BaFe₂PAs (I4mm, no. 107), uniaxial strain ε = +1.5% along [100] by DFT (r2SCAN) → frequency of the lowest Γ-point optical mode (negative values denote imaginary frequencies) 94.98 cm-1